DFT results

With revPBE, we obtain for LaAlGe (#109) (+1.2% biaxial strain parallel to (001)) a strain-induced change in total energy of 2.376 meV/atom and a mean in-plane stress (negative in compression) of 1.217 GPa.

With MACE-MPA-0+D3(BJ) (machine-learned potential), we obtain for AlN (+1.2% strain applied along the [1-100] axis) a strain-induced change in total energy of 1.400 meV/atom and a uniaxial stress (tension positive) of 3.613 GPa.

With Stillinger-Weber (force field), we obtain for wurtzite ZnS (-1% strain applied along the [0001] axis) a strain-induced change in total energy of 0.399 meV/atom and a uniaxial stress (tension positive) of -0.665 GPa.

Calculations on rock-salt BaS (-0.75% biaxial strain parallel to (111)) with PET-OMat-S (machine-learned potential) yield a strain-induced change in total energy of 0.814 meV/atom and a mean in-plane stress (negative in compression) of -0.522 GPa.

With DFT-PBEsol, we obtain for orthorhombic MgGeN<sub>2</sub> (-1.5% strain applied along the [001] axis) a strain-induced change in total energy of 1.924 meV/atom and a uniaxial stress (tension positive) of -3.410 GPa.

With DFT (LDA), we obtain for Al<sub>2</sub>NP (#160) (-2.4% biaxial strain parallel to (0001)) a strain-induced change in total energy of 12.63 meV/atom and a mean in-plane stress (negative in compression) of -4.944 GPa.

With PET-OMat-S (machine-learned potential), we obtain for Mo (+1.6% biaxial strain parallel to (001)) a strain-induced change in total energy of 11.68 meV/atom and a mean in-plane stress (negative in compression) of 7.227 GPa.

Calculations on InBN<sub>2</sub> (#115) (-2% biaxial strain parallel to (001)) with DFT-r2SCAN yield a strain-induced change in total energy of 9.923 meV/atom and a mean in-plane stress (negative in compression) of -8.010 GPa.